CaAl2C2 (P-3m1) by LAK → volume of the unit cell (Z = 1) 65.16 Å³
SrZr3N4 (R-3m) by DFT (r2SCAN) → volume of the unit cell (hexagonal axes) 317.3 Å³, number of atoms in the cell 24
Sc2MgS4 (Fd-3m) by PET-OMat-S (machine-learned potential) → volume of the unit cell (Z = 8) 1226 Å³
BaSrAl2Ga2O8 (P-3) by DFT (PBEsol) → volume of the unit cell 195.4 Å³, number of atoms in the cell 14
Ta3VO8 (Cmmm) by DFT (r2SCAN) → volume of the unit cell (24 atoms) 276.2 Å³
AgCrSe2 (R3m) by DFT (PBE) → volume of the unit cell (hexagonal axes) 257.1 Å³, number of formula units Z 3
In2NpCl8 (C2/m) by r2SCAN+rVV10 → volume of the unit cell (22 atoms) 653.4 Å³
Er2In2S (R-3m) by hybrid DFT (HSE06) → volume of the unit cell (hexagonal axes) 437.3 Å³, number of atoms in the cell 15
Cd4STe3 (Amm2) by MS-PBEl → volume of the unit cell 527.6 Å³, number of formula units Z 2, volume per atom 32.98 Å³
1T-PtS2 (P-3m1) by vdW-DF-C09 (remark: doubtful: it relaxed to a cell whose proportions differ from the given one's by over 8%) → volume of the unit cell (Z = 1) 51.35 Å³
TiCu6Al (Pmm2) by vdW-DF-C09 → volume of the unit cell 97.58 Å³, number of atoms in the cell 8
Sr2Zn3Al (P-6m2) by DFT (LDA) → volume of the unit cell 140.8 Å³, number of formula units Z 1
Y4AlSiO8N (P2_1/c) by DFT (r2SCAN) → volume of the unit cell (Z = 4) 808.8 Å³, volume per atom 13.48 Å³
LaSi (Cmcm) by hybrid DFT (HSE06) → volume of the unit cell (Z = 8) 408.5 Å³
Hf2Te2HF3 (Fmmm) by DFT (PBE) → volume of the unit cell 742.3 Å³, number of atoms in the cell 32
Sr2ZnMoO6 (I4/m) by DFT (r2SCAN) → volume of the unit cell (20 atoms) 248.0 Å³
Ba3Cu4Sb4 (C2/m) by r2SCAN+rVV10 → volume of the unit cell (22 atoms) 578.6 Å³
AgAsSe (Pnma) by DFT (PBEsol) → volume of the unit cell (12 atoms) 298.2 Å³
La2AuZn3 (Pmm2) by DFT (r2SCAN) → volume of the unit cell 138.6 Å³, number of atoms in the cell 6
BiSc3S6 (Pnma) by r2SCAN+rVV10 → volume of the unit cell (80 atoms) 1755 Å³, volume per atom 21.94 Å³
YScCu2O2Te2 (P4mm) by DFT (PBEsol) → volume of the unit cell 137.7 Å³, number of atoms in the cell 8, volume per atom 17.21 Å³
rutile WO2 (P4_2/mnm) by AM05 → volume of the unit cell 65.94 Å³, number of formula units Z 2
C6H9NO4S (P2_1/c) by r2SCAN+D3(BJ) → volume of the unit cell (Z = 4) 796.4 Å³
MgZr3C2N2 (P-4m2) by DFT (r2SCAN) → volume of the unit cell 295.2 Å³, number of formula units Z 3
Sc2GaTe (P2_1/m) by DFT (r2SCAN) → volume of the unit cell 179.8 Å³, number of formula units Z 2
SrTlO6Br (P312) by MACE-MPA-0 (machine-learned potential) → volume of the unit cell 140.7 Å³, number of atoms in the cell 9
YHF2 (P63/mmc) by rev-vdW-DF2 → volume of the unit cell 102.7 Å³, number of atoms in the cell 8
CaPdZn (Imma) by DFT (r2SCAN) → volume of the unit cell (12 atoms) 226.1 Å³
PbHg4S5 (I4/mmm) by vdW-DF → volume of the unit cell 485.3 Å³, number of atoms in the cell 20
Co2UN2 (R-3m) by DFT (r2SCAN) → volume of the unit cell (hexagonal axes) 409.5 Å³, number of formula units Z 6
Co2Te3 (R-3) by r2SCAN+rVV10 → volume of the unit cell (hexagonal axes) 622.2 Å³, number of atoms in the cell 30
HfGeSe4 (I4_1/a) by DFT (PBEsol) → volume of the unit cell (24 atoms) 534.5 Å³